First-principles data

Crystal & Symmetry & Case & Method & Remark & Result \\
\hline
BaMgAsF & #129 & point defect Ba$_{\mathrm{Mg}}$, in the growth that favours it most & r²SCAN with HSE06 band edges & - & formation energy at the VBM for charge state 0 2.65 eV; formation energy at the VBM for charge state -1 5.17 eV; formation energy at the VBM for charge state -2 7.94 eV \\
ordered Ga$_{0.25}$Al$_{0.75}$N & #8 & point defect N$_{\mathrm{Ga}}$, in the growth that favours it most & r²SCAN with HSE06 band edges & - & formation energy at the VBM for charge state +2 5.65 eV; formation energy at the VBM for charge state +1 6.69 eV; formation energy at the VBM for charge state 0 8.98 eV; formation energy at the VBM for charge state -1 11.56 eV; formation energy at the VBM for charge state -2 15.15 eV; formation energy at the VBM for charge state -3 19.15 eV \\
Ca$_3$Ga$_2$P$_4$ & #15 & point defect Ga$_{\mathrm{i}}$, in the growth that favours it most & r²SCAN with HSE06 band edges & - & formation energy at the VBM for charge state +3 0.86 eV; formation energy at the VBM for charge state +2 1.19 eV; formation energy at the VBM for charge state +1 1.62 eV \\
defect chalcopyrite ZnGa2S4 & I-4 & Si on Ga's site, site 2c at 0 0.5 0.25, in the growth that favours it most & r²SCAN with HSE06 band edges & further charges may be stable & formation energy at the VBM for charge state +1 -1.55 eV; formation energy at the VBM for charge state -1 5.22 eV \\
beta-germanium disulfide & - & Sm substituting for Ge, Wyckoff site 4e at 0.17, 0.69, 0.78, growth conditions giving the lowest defect formation energy & r²SCAN+rVV10 with HSE06 band edges & - & formation energy at the VBM for charge state +1 1.69 eV; formation energy at the VBM for charge state 0 2.64 eV; formation energy at the VBM for charge state -1 3.86 eV \\
Cd$_2$OSe & #122 & point defect Li$_{\mathrm{Cd}}$, in the growth that favours it most & r²SCAN with HSE06 band edges & - & formation energy at the VBM for charge state +1 0.44 eV; formation energy at the VBM for charge state 0 1.21 eV; formation energy at the VBM for charge state -1 1.76 eV \\
OsSbSe & #14 & point defect O$_{\mathrm{Se}}$, in the growth that favours it most & r²SCAN with HSE06 band edges & further charges may be stable & formation energy at the VBM for charge state +4 3.60 eV; formation energy at the VBM for charge state +3 3.13 eV; formation energy at the VBM for charge state 0 2.70 eV; formation energy at the VBM for charge state -1 4.28 eV; formation energy at the VBM for charge state -2 5.46 eV \\
LiTbSe$_2$ & #166 & point defect Li$_{\mathrm{Tb}}$, in the growth that favours it most & r²SCAN with HSE06 band edges & further charges may be stable & formation energy at the VBM for charge state 0 1.62 eV; formation energy at the VBM for charge state -2 2.44 eV \\
AgCuCdGeSe$_4$ & #82 & point defect F$_{\mathrm{Se}}$, in the growth that favours it most & r²SCAN+rVV10 with HSE06 band edges & - & formation energy at the VBM for charge state +1 0.85 eV; formation energy at the VBM for charge state -1 2.18 eV \\
Sc3GaO6 & R-3 & Sc vacancy, in the growth that favours it most & r²SCAN with HSE06 band edges & - & formation energy at the VBM for charge state +3 3.23 eV; formation energy at the VBM for charge state +1 4.47 eV; formation energy at the VBM for charge state 0 5.71 eV; formation energy at the VBM for charge state -2 9.06 eV; formation energy at the VBM for charge state -3 11.16 eV \\
YAl$_7$N$_8$ & #8 & point defect C$_{\mathrm{N}}$, site 2a at 0.7 0 0.01, in the growth that favours it most & r²SCAN with HSE06 band edges & further charges may be stable & formation energy at the VBM for charge state +3 0.13 eV; formation energy at the VBM for charge state +2 0.51 eV; formation energy at the VBM for charge state +1 0.72 eV; formation energy at the VBM for charge state 0 1.65 eV; formation energy at the VBM for charge state -1 3.02 eV \\
K$_4$Er$_3$ScO$_8$ & #166 & point defect F$_{\mathrm{O}}$, site 18h at 0.16 0.84 0.56, in the growth that favours it most & r²SCAN with HSE06 band edges & further charges may be stable & formation energy at the VBM for charge state +1 -2.87 eV; formation energy at the VBM for charge state 0 1.89 eV \\
Cu6As4S9 & P1 & Er on Cu's site, site 1a at 0.85 0.94 0.61, in the growth that favours it most & r²SCAN with HSE06 band edges & further charges may be stable & formation energy at the VBM for charge state +2 1.58 eV; formation energy at the VBM for charge state 0 2.28 eV \\
Aurivillius-phase strontium bismuth niobate & #36 & point defect F$_{\mathrm{O}}$, site 4a at 0 0.3 0.46, in the growth that favours it most & r²SCAN with HSE06 band edges & further charges may be stable & formation energy at the VBM for charge state +1 -2.50 eV; formation energy at the VBM for charge state 0 0.90 eV \\
Sr$_3$Si$_2$As$_4$ & #15 & point defect Ge$_{\mathrm{As}}$, site 8f at 0.25 0.2 0.28, in the growth that favours it most & r²SCAN+rVV10 with HSE06 band edges & further charges may be stable & formation energy at the VBM for charge state 0 0.99 eV; formation energy at the VBM for charge state -1 1.75 eV \\
NaW$_2$O$_5$(AsO$_4$) & #19 & point defect Mo$_{\mathrm{As}}$, in the growth that favours it most & r²SCAN with HSE06 band edges & further charges may be stable & formation energy at the VBM for charge state +1 -2.13 eV; formation energy at the VBM for charge state 0 1.07 eV \\
Mg$_3$Te$_2$Se & #9 & point defect V$_{\mathrm{Te}}$, site 4a at 0.39 0.25 0.64, in the growth that favours it most & r²SCAN+rVV10 with HSE06 band edges & further charges may be stable & formation energy at the VBM for charge state +2 -1.34 eV; formation energy at the VBM for charge state +1 0.36 eV; formation energy at the VBM for charge state 0 1.92 eV; formation energy at the VBM for charge state -1 4.86 eV; formation energy at the VBM for charge state -2 8.40 eV \\
skutterudite cobalt triarsenide & #204 & point defect N$_{\mathrm{As}}$, in the growth that favours it most & r²SCAN with HSE06 band edges & - & formation energy at the VBM for charge state +1 4.26 eV; formation energy at the VBM for charge state 0 3.74 eV \\
SrMg$_3$SiN$_4$ & #88 & point defect Sr$_{\mathrm{Mg}}$, site 16f at 0.03 0.4 0.06, in the growth that favours it most & r²SCAN with HSE06 band edges & - & formation energy at the VBM for charge state +1 0.67 eV; formation energy at the VBM for charge state 0 1.47 eV; formation energy at the VBM for charge state -1 5.24 eV; formation energy at the VBM for charge state -2 9.18 eV \\
ordered Ga$_{0.75}$Al$_{0.25}$N & #215 & point defect Ga$_{\mathrm{i}}$, in the growth that favours it most & r²SCAN with HSE06 band edges & - & formation energy at the VBM for charge state 0 10.04 eV; formation energy at the VBM for charge state -1 13.39 eV \\